NiCuAl4 (space group P3m1), -1% biaxial strain parallel to (10-10) / r²SCAN / lattice parameter c: 12.28 angstrom / calculated density: 4.671 g/cm^3 / mean nearest-neighbor separation: 2.531 angstrom / shortest center-to-vertex distance in the Ni coordination polyhedron: 2.438 angstrom / longest center-to-vertex distance in the Ni coordination polyhedron: 2.787 angstrom / (10-10) out-of-plane strain: 0.886 %
monazite-type SrSeO4, Sm(Sr) / r2SCAN with HSE06 band edges (remark: 4f levels left out) / transition level (+1/-1) above Ev: 4.39 eV / transition level (+1/-1) below Ec: 1.58 eV
Sc3Ru2Pd (space group P4/mmm) / r²SCAN / 3d-projected local density of states at the Fermi level per eV per scandium atom: 0.41 / 4d-projected local density of states at the Fermi level per eV per ruthenium atom: 0.22 / 4d-projected local density of states at the Fermi level per eV per palladium atom: 0.073
Ni6Si2P (space group P-62m) / r²SCAN / density of states at the Fermi energy: 0.21 per eV per atom
Mn5Co6Ge (space group Immm) / r²SCAN / 3d-projected local density of states at the Fermi level per eV per manganese atom: 0.54 / 3d-projected local density of states at the Fermi level per eV per cobalt atom: 0.51 / 4s-projected local density of states at the Fermi level per eV per germanium atom: 0.031 / 4p-projected local density of states at the Fermi level per eV per germanium atom: 0.12
Mg2Sc2Se5 (space group P-3m1) / r2SCAN+rVV10 / calculated density: 3.89 g/cm^3 / energy relative to competing phases: 157 meV atom⁻¹ / atomization energy per atom: 4.44 eV per atom
SeO2Cl2 (space group Fdd2) / BLYP+D3(BJ) (remark: doubtful: it relaxed to a cell whose proportions differ from the given one's by over 8%) / atomic volume: 21.6 Å³/atom
YCu2Ge2 (space group I4/mmm) / LAK / density of electronic states g(E) within roughly 0.2 eV on either side of the Fermi level: 0.211 states/eV per atom
GaGeO3 (space group P-31m) / an optimally tuned hybrid with spin-orbit coupling / calculated bandgap energy: 4.82 eV
Rb3SbSe4 (space group Pnma) / r2SCAN+rVV10 / modulus of rigidity (G): 8 GPa / modulus of elasticity in tension: 22 GPa
W2MoTe6 (space group P3m1) / HSE / calculated bandgap energy: 1.25 eV
MgMn2Rh2P4 (space group Cmcm) / r2SCAN+rVV10 / calculated density: 5.67 g/cm^3 / energy relative to competing phases: 125 meV atom⁻¹ / atomization energy per atom: 4.46 eV per atom / DOS at the Fermi level: 0.23 per eV per atom
Hf4WRu (space group P4/mmm) / AM05 / density of electronic states g(E) within roughly 0.4 eV on either side of the Fermi level: 1.253 states/eV per atom
La2Al2GeS8 (space group Cmc21) / r²SCAN / phonon free energy Fph(50 K): 43 meV atom⁻¹ / phonon free energy Fph(100 K): 40 meV atom⁻¹ / phonon free energy Fph(200 K): 24 meV atom⁻¹ / phonon free energy Fph(298 K): -1 meV atom⁻¹ / phonon free energy Fph(600 K): -118 meV atom⁻¹ / phonon free energy Fph(1000 K): -331 meV atom⁻¹
Sr4CaSi3 (space group I4/mcm) / r²SCAN / calculated density: 3.14 g/cm^3 / energy relative to competing phases: 10 meV atom⁻¹ / atomization energy per atom: 3.41 eV per atom / DOS at the Fermi level: 0.15 per eV per atom
ScNbCoRu (space group P4mm) / r²SCAN / imaginary part of the interband dielectric function at 3 eV: 22 / imaginary part of the interband dielectric function at 5 eV: 14